Computed values

| Crystal | Symmetry | Method | Result |
|---|---|---|---|
| N$_2$NbY | Pnma | r²SCAN | energy above the convex hull 40 meV/atom; crystal binding energy relative to isolated atoms 6.64 eV per atom; total DOS at the Fermi energy 0.21 per eV per atom; γ$_{band}$ 2.00 mJ/(mol K²); ρ$_{calc}$ 6.92 g cm⁻³ |
| NbTa$_2$Ti$_8$ | C2/m | r²SCAN | energy above the convex hull 92 meV/atom; crystal binding energy relative to isolated atoms 5.35 eV per atom; total DOS at the Fermi energy 1.25 per eV per atom; γ$_{band}$ 32.3 mJ/(mol K²); ρ$_{calc}$ 7.19 g cm⁻³; E$_{form}$ (SOC) 0.087 eV per atom |